Compound, Method, Mean linear thermal expansion coefficient at 300 K [10⁻⁶/K], Mean Grüneisen parameter at 300 K, Heat capacity at constant pressure at 300 K [J/(mol K)], Entropy at 298.15 K [J/(mol K)], measured
CsCl-type caesium bromide (CsBr), DFT (PBEsol), 49.73, 2.198, 54.38, 114.24, "linear thermal expansion coefficient = 46.1 10⁻⁶/K (CsCl structure, 300 K, X-ray), Grüneisen parameter = 1.93 (expansion), heat capacity = 51.76 J/(mol K) (cubic), standard entropy = 113.1 J/(mol K) (298 K)"